Formula	Space group	Functional	Volume of the unit cell [Å³]	Number of formula units Z	Volume per atom [Å³]
BaAu2O4	I41/a	DFT (r2SCAN)	430.4	4	15.37